Computed values

Compound; Space group; Method; Result
Hf2TiNi2Pd2P4; Pm; r2SCAN; "mean Bader basin volume (Hf) 12.5 Å³; mean Bader basin volume (Ti) 10.1 Å³; mean Bader basin volume (Ni) 11.7 Å³; mean Bader basin volume (Pd) 17.0 Å³; mean Bader basin volume (P) 18.3 Å³"
CuAuNb2S4; P-3m1; r2SCAN; "mean Bader basin volume (Cu) 18.0 Å³; mean Bader basin volume (Au) 23.4 Å³; mean Bader basin volume (Nb) 13.2 Å³; mean Bader basin volume (S) 19.8 Å³"
TiNb2AlB8; P6/mmm; r2SCAN; "mean Bader basin volume (Ti) 8.2 Å³; mean Bader basin volume (Nb) 11.7 Å³; mean Bader basin volume (Al) 4.2 Å³; mean Bader basin volume (B) 8.8 Å³"
YCrTeO6; P-31c; r²SCAN+U; "mean Bader basin volume (Y) 12.8 Å³; mean Bader basin volume (Cr) 7.7 Å³; mean Bader basin volume (Te) 8.4 Å³; mean Bader basin volume (O) 13.6 Å³"
CaMgGa2; Pnma; r2SCAN; "mean Bader basin volume (Ca) 15.6 Å³; mean Bader basin volume (Mg) 8.5 Å³; mean Bader basin volume (Ga) 33.8 Å³"
Ba4As2S; I-42d; r²SCAN+rVV10; "mean Bader basin volume (Ba) 28.7 Å³; mean Bader basin volume (As) 42.5 Å³; mean Bader basin volume (S) 36.6 Å³"
Tl2CaMnCl6; R-3; r²SCAN+U+rVV10; "mean Bader basin volume (Tl) 31.8 Å³; mean Bader basin volume (Ca) 12.7 Å³; mean Bader basin volume (Mn) 11.0 Å³; mean Bader basin volume (Cl) 30.1 Å³"
Ba2Au4Ga3Ge; P-4m2; r2SCAN; "mean Bader basin volume (Ba) 25.3 Å³; mean Bader basin volume (Au) 26.6 Å³; mean Bader basin volume (Ga) 17.2 Å³; mean Bader basin volume (Ge) 19.9 Å³"
Na3Sc3UTe8; R-3m; r²SCAN+rVV10; "mean Bader basin volume (Na) 10.0 Å³; mean Bader basin volume (Sc) 11.9 Å³; mean Bader basin volume (U) 22.5 Å³; mean Bader basin volume (Te) 46.2 Å³"
Ba6IrN; C2/m; r²SCAN+rVV10; "mean Bader basin volume (Ba) 47.5 Å³; mean Bader basin volume (Ir) 44.6 Å³; mean Bader basin volume (N) 20.6 Å³"
Ca2Pd4Bi3; Cmce; r2SCAN; "mean Bader basin volume (Ca) 14.9 Å³; mean Bader basin volume (Pd) 23.0 Å³; mean Bader basin volume (Bi) 27.4 Å³"
Ti6NiGa2; P-62m; r2SCAN; "mean Bader basin volume (Ti) 12.9 Å³; mean Bader basin volume (Ni) 20.6 Å³; mean Bader basin volume (Ga) 22.9 Å³"
wurtzite-stannite Cu2MgSiSe4; -; r2SCAN; "mean Bader basin volume (Cu) 15.4 Å³; mean Bader basin volume (Mg) 7.0 Å³; mean Bader basin volume (Si) 9.1 Å³; mean Bader basin volume (Se) 32.2 Å³"
Pb2MgFeO6; R3; r²SCAN+U; "mean Bader basin volume (Pb) 15.8 Å³; mean Bader basin volume (Mg) 4.8 Å³; mean Bader basin volume (Fe) 7.8 Å³; mean Bader basin volume (O) 13.2 Å³"
Rb3Ag2O4; Cmcm; r2SCAN; "mean Bader basin volume (Rb) 26.8 Å³; mean Bader basin volume (Ag) 19.9 Å³; mean Bader basin volume (O) 15.9 Å³"
IrO3; P6_322; r2SCAN; "mean Bader basin volume (Ir) 10.3 Å³; mean Bader basin volume (O) 10.5 Å³"
Ca2IrGa2; C2/m; r2SCAN; "mean Bader basin volume (Ca) 15.0 Å³; mean Bader basin volume (Ir) 29.5 Å³; mean Bader basin volume (Ga) 25.8 Å³"
PtCu14Au; Amm2; r2SCAN; "mean Bader basin volume (Pt) 17.1 Å³; mean Bader basin volume (Cu) 11.5 Å³; mean Bader basin volume (Au) 16.8 Å³"
BaZrMoN4; P21/m; r2SCAN; "mean Bader basin volume (Ba) 26.8 Å³; mean Bader basin volume (Zr) 11.6 Å³; mean Bader basin volume (Mo) 11.3 Å³; mean Bader basin volume (N) 17.1 Å³"
Ca2GaSn; Amm2; r2SCAN; "mean Bader basin volume (Ca) 16.1 Å³; mean Bader basin volume (Ga) 37.0 Å³; mean Bader basin volume (Sn) 44.1 Å³"
Rb3Mn2H9; R-3c; r2SCAN; "mean Bader basin volume (Rb) 29.1 Å³; mean Bader basin volume (Mn) 12.5 Å³; mean Bader basin volume (H) 12.6 Å³"
LiSr2CoN2; P4_2/mnm; r2SCAN; "mean Bader basin volume (Li) 4.0 Å³; mean Bader basin volume (Sr) 19.1 Å³; mean Bader basin volume (Co) 24.3 Å³; mean Bader basin volume (N) 19.7 Å³"
Sr2RhN; P4/mmm; r²SCAN+rVV10; "mean Bader basin volume (Sr) 25.8 Å³; mean Bader basin volume (Rh) 37.8 Å³; mean Bader basin volume (N) 13.2 Å³"
ZrTiFe2; P4/mmm; r2SCAN; "mean Bader basin volume (Zr) 14.0 Å³; mean Bader basin volume (Ti) 11.1 Å³; mean Bader basin volume (Fe) 17.8 Å³"